DFT results

When ordered Ba3BiAs0.5P0.5 (P2_1/c) is calculated with r²SCAN+rVV10, the elastic stiffness constant C11 is 34.5 GPa, the elastic stiffness constant C12 is 24.0 GPa, the elastic stiffness constant C13 is 20.6 GPa, the elastic stiffness constant C22 is 52.1 GPa, the elastic stiffness constant C23 is 18.8 GPa and the elastic stiffness constant C33 is 40.6 GPa.
When BaCaFe4O7 (Cc) is calculated with r²SCAN+U, the elastic stiffness constant C44 is 25.1 GPa, the elastic stiffness constant C55 is 32.9 GPa, the elastic stiffness constant C66 is 32.8 GPa, the elastic stiffness constant C15 is -0.8 GPa, the elastic stiffness constant C25 is 4.4 GPa and the elastic stiffness constant C35 is 0.6 GPa.
We ran r2SCAN on Eu2Cu(SO4)2(OH)4 (P2_1/c) and found that its elastic stiffness constant C46 is -5.3 GPa.
We ran r2SCAN on Sr2Au3Ga4Si2 (Cmmm) and found that its elastic stiffness constant C44 is 30.2 GPa, its elastic stiffness constant C55 is 32.6 GPa and its elastic stiffness constant C66 is 43.7 GPa.